Computed values

Within r2SCAN+rVV10, SrBiSb (No. 11) is found to have a reflectance at 450 nm of 50 %, a reflectance at 550 nm of 54 %, a reflectance at 633 nm of 58 % and a reflectance at 650 nm of 58 %.
Sr$_{2}$(Se$_{2}$O$_{5}$)(SeO$_{3}$) (No. 2) was studied in r²SCAN, where its electron Fröhlich parameter α$_{e}$ equals 8.01, its hole polaron coupling constant (Froehlich alpha) equals 11.5 and its average LO phonon energy equals 38 meV.
Ti2AlN (P63/mmc) (-0.8% uniaxial strain along [0001]) was studied in BEEF-vdW, where its average DOS within approximately ±0.2 eV of the Fermi level equals 0.477 states/eV per atom.
Ca$_{6}$AsP$_{2}$I$_{3}$ (No. 12) was studied in r2SCAN+rVV10, where its conduction-band effective mass equals 0.46 m_e.
Within r2SCAN+U, Ba4Mn3TiO12 (R-3m) (at 300 K) is found to have a κ$_{L}$ along a of 4.8 W/m·K, a κ$_{ph}$ ∥ b of 4.8 W/m·K and a lattice thermal conductivity κ$_{l}$ in the c direction of 6.0 W/m·K.
Within r²SCAN, NdPt2Ge2 (P4/nmm) is found to have a Ge 4p PDOS per atom integrated over occupied states of 2.8 and an occupied Ge 4p band centre relative to E$_{F}$ of -3.99 eV.
Within r²SCAN, Y$_{5}$Ni$_{2}$Bi (No. 140) is found to have a N(E$_{F}$) including spin-orbit coupling of 0.85 per eV per atom.
amorphous Al58Sr42 oxynitride with 42% N was studied in r²SCAN (remark: a learned potential made the glass), where its ε(0) equals 12.334.